Simulation summary

the H3C-Si-O-Si(NH)-SH dimer structure at a strain of −1% was studied in VASP (PBE, initial state), where its nitrogen 1s binding-energy shift ΔEB equals -0.09 eV and its Si 2p core-level shift of the right atom equals 0.87 eV.